| crystal | space group | system | theory | remark | surface EA [eV] |
|---|---|---|---|---|---|
| RuMgO₄ (010) | P2/c | terminated by 4 O over 2 Ru, from the bulk band edges | r2SCAN | - | 6.23 |
| Ba₃NF₃ (001) | P2₁/m | terminated by F over Ba, from the bulk band edges | HSE06 | - | -0.01 |
| GaYF₆ (110) | Fm-3m | terminated by 2 F over YGaF₂, from the bulk band edges | r2SCAN | - | 4.32 |
| Mo₂MgO₅ (100) | Cmcm | terminated by a half layer of Mo2MgO5 over Mo2MgO5, from the bulk band edges | r²SCAN+U | - | 2.95 |
| AuCaSb (11-20) | P6₃mc | 9.3-Å-thick slab | HSE06 | - | 3.24 |
| Zn₄RhSc (110) | F-43m | terminated by 2 Zn over ScRhZn₂, from the bulk band edges | r2SCAN | - | 3.30 |
| CaCl₂ (101) | P4₂/mnm | 6.9-Å-thick slab | mBEEF | - | 2.24 |
| Ba2DyNbO6 | Fm-3m | (111) surface, ending in half a plane of Dy over BaO3, from the bulk band edges | HSE06 | 4f levels left out | -0.72 |